r2SCAN+U gives Fe3CaO5 [Cmcm, orthorhombic] (remark: without LO-TO splitting) an ω_max(Γ) of 698 cm^-1.
HSE06+D3(BJ) gives PN2F5 [Immm, orthorhombic] (remark: without LO-TO splitting) an ω_max(Γ) of 2477 cm^-1.